DFT results

r²SCAN+SOC gives AlCd4Ca5 [P4/mmm] a cell volume (Z = 1) of 273.8 Å³.

DFT-PBE predicts that YAlN2 [P-6m2] has a conventional cell volume of 56.85 Å³ and a number of atoms in the cell of 4.

DFT-PBEsol gives Al2ZnNiIr2Zr3 [Amm2] a unit cell volume of 294.5 Å³ and a number of atoms in the cell of 18.

r²SCAN+U gives YCrO4 [I41/amd] a cell volume (24 atoms) of 316.1 Å³.

DFT-r2SCAN predicts that TaCuRb2S4 [Fddd] has a cell volume (64 atoms) of 1818 Å³.

DFT-r2SCAN gives Hf2CN [R-3m] a volume of the unit cell (hexagonal axes) of 144.7 Å³ and a number of formula units Z of 3.

DFT-HSE06 predicts that Ni2Mo3O8 [P63mc] has a unit cell volume (26 atoms) of 281.1 Å³.

GFN1-xTB (tight binding) predicts that Ga7P2As3Sb2 [Cm] has a unit cell volume of 695.9 Å³ and a number of formula units Z of 2.